Within DFT (PBEsol), cristobalite-type boron phosphate in I4̄ ((100) plane strained biaxially by +3%) is found to have an electron effective mass of 0.58 m_e. Na2TiTeO6 in Fm-3m was studied in r2SCAN+rVV10, where its density equals 4.69 g/cm³, its energy above competing phases equals 39 meV/atom and its cohesive energy equals 4.82 eV/atom.